DFT results

* Hf3O3N2 [No. 63], (110) surface plane, terminated by 2 N over O, from the bulk band edges: r2SCAN meta-GGA surface electron affinity 2.10 eV
* CsAgO [No. 139], (001) surface plane, terminated by CsAgO over CsAgO, from the bulk band edges: r2SCAN+rVV10 surface electron affinity 2.00 eV
* Cu2V2O7 [No. 2], (010) surface plane, terminated by O over O and Cu2O, from the bulk band edges: r2SCAN meta-GGA surface electron affinity 5.86 eV
* Fr5AuBr4 [I4/mmm], (100) surface, 10.3 Å film: r2SCAN meta-GGA surface electron affinity 1.50 eV
* HfTeH2 [R3m], (11-20) surface, 8.9 Å film: r2SCAN meta-GGA surface electron affinity 3.87 eV
* BaPr2MnS5 [I4/mcm], (101) surface, ending in half a plane of S over S and Pr, from the bulk band edges: r2SCAN meta-GGA (remark: 4f levels left out) surface electron affinity 4.07 eV
* Cs3CdCl5 [No. 140], (110) surface plane, terminated by a half layer of Cs2Cl2 over CsCl2, from the bulk band edges: HSE06 hybrid DFT surface electron affinity 1.85 eV
* In4AlP2Sb3 [No. 5], (100) surface plane, film thickness 9.7 Å: HSE12s+SOC surface electron affinity 3.25 eV
* β-RuP4 [No. 2], (11-2) surface plane, terminated by P over P, 2 P, P, P and 3 Ru, from the bulk band edges: r2SCAN meta-GGA surface electron affinity 4.43 eV
* CdAlBiTe [R3m], (11-20) surface, ending in CdAlBiTe over CdAlBiTe, from the bulk band edges: r2SCAN+rVV10 surface electron affinity 4.39 eV
* tetragonal SrSnO3 [I4/mcm], (110) surface, ending in O over Sn2O2, from the bulk band edges: HSE06 hybrid DFT surface electron affinity 3.31 eV
* TiVO4 [P21/c], (11-1) surface, ending in O over TiVO2, from the bulk band edges: r2SCAN+U surface electron affinity 6.05 eV